| Crystal | Space group | System | Method | Remark | Magnetic moment [μ_B/atom] |
|---|---|---|---|---|---|
| YPuO4 | P4/mmm | - | r2SCAN+U | - | 0.5 |
| AcPtAl | P213 | - | r2SCAN | - | 0.0 |
| HfNbFe2 | Fm-3m, no. 225 | - | r2SCAN | - | 0.0 |
| LiSr6Cu2O9 | Immm, no. 71 | - | r2SCAN+U | the magnetic order is undecided | 0.0 |
| KGdTe2 | R-3m, no. 166 | +1.5% [1-100] uniaxial strain | HSE06 | - | 1.8 |
| Ba2FePbO6 | Fm-3m | - | LDA | not the ground state | 0.3 |
| BaSrAuAs | F-43m, no. 216 | - | r2SCAN+rVV10 | - | 0.0 |
| alpha-GaGeTe | - | - | r2SCAN+D4 | - | 0.0 |
| Na2Tc3O7 | P-1, no. 2 | - | r2SCAN | - | 0.0 |
| Cs2AgAl3Te6 | C2/c, no. 15 | - | r2SCAN | - | 0.0 |
| Ac3SnI3 | I4132, no. 214 | - | r2SCAN+rVV10 | - | 0.0 |
| Al2SeS2 | P3m1, no. 156 | - | HSE06+D3 | - | 0.0 |
| AcNi2 | P6/mmm | - | r2SCAN | - | 0.0 |
| NiPd3Si4 | P21/m, no. 11 | - | r2SCAN | - | 0.0 |
| CoNiZnGe | F-43m, no. 216 | - | r2SCAN | - | 0.4 |
| KPu4S8 | C2/m | - | r2SCAN+rVV10 | - | 1.3 |
| Y2Cu5Bi | R-3m, no. 166 | - | r2SCAN | - | 0.0 |
| Ni2Pd | Immm | - | r2SCAN | - | 0.6 |
| HfTiVSe6 | Cm, no. 8 | -1.5% [010] uniaxial strain | rev-vdW-DF2 | - | 0.1 |
| β-cristobalite SiO2 | I-42d, no. 122 | - | HSE06 | - | 0.0 |
| C7H7ClCoN2O4 | C2/c, no. 15 | - | r2SCAN+rVV10 | - | 0.1 |
| ZnNi9O10 | P-1 | - | r2SCAN+U | - | 0.0 |
| Ta2Ru4CuGe | P4/mmm, no. 123 | - | r2SCAN | - | 0.0 |
| Eu2NiRhIn4 | Amm2, no. 38 | - | r2SCAN | - | 1.8 |
| RbNaIrF6 | P312, no. 149 | - | HSE06 | - | 0.1 |
| Ce4O4S3 | Pbam | - | r2SCAN | - | 0.0 |
| Li2CaMoCl8 | P-1 | - | r2SCAN+U+rVV10 | - | 0.0 |
| NiVO4 | P2/c, no. 13 | using the FeVO4 cell parameters | r2SCAN | - | 0.2 |
| K3MoCr2H12 | C2/m, no. 12 | - | r2SCAN | the magnetic order is undecided | 0.0 |
| Ac2NpO5 | C2/c, no. 15 | - | r2SCAN+U | - | 0.4 |
| Mn5B2As | I4/mcm, no. 140 | - | r2SCAN | - | 1.4 |
| HfTiCoNi | F-43m, no. 216 | - | r2SCAN | - | 0.0 |